Computed values

formula; symmetry; method; remark; result; expt.
orthorhombic SrCu2GeSe4; No. 40; r2SCAN; -; "density 5.24 g/cm³; energy above competing phases 12 meV/atom; cohesive energy 3.76 eV/atom"; density = 5.279 g/cm³ (orthorhombic, single crystal, from X-ray cell)
amorphous Te40Ge35Sb25; -; r2SCAN+rVV10; a learned potential made the glass; "density 5.690 g/cm³; Young's modulus 31.744 GPa; mean coordination 3.047; mean bond length 2.730 Å; formation energy 0.076 eV/atom"; -
amorphous ZnO-SnO2-Ga2O3-Al2O3 (molar ratio 62.5:23.9:7.4:6.2); -; r2SCAN+rVV10; a learned potential made the glass; density 5.59 g/cm³; -
rhombohedral Cs2KInCl6; No. 148; HSE06; -; "density 3.104 g/cm³; mean distance to the nearest neighbour 2.794 Å; lattice constant a 7.905 Å; lattice constant c 18.76 Å; mean distance from K to its 6 nearest neighbours 3.055 Å; mean distance from Cs to its 6 nearest neighbours 3.695 Å"; -
cubic Rb2SiCl6; No. 225; r2SCAN+rVV10; -; "density 2.97 g/cm³; energy above competing phases -9 meV/atom; cohesive energy 3.45 eV/atom"; -
rhombohedral TlYS2; No. 166; r2SCAN+rVV10; -; "density 5.76 g/cm³; energy above competing phases -38 meV/atom; cohesive energy 4.95 eV/atom"; -
Co3MnSe4; I4/mmm; r2SCAN+rVV10; -; "density 6.43 g/cm³; energy above competing phases 150 meV/atom; cohesive energy 3.97 eV/atom"; -
TiWN2; P4/mmm; r2SCAN; -; "density 11.01 g/cm³; cohesive energy 6.45 eV/atom; states at Fermi level 0.50 per eV per atom"; -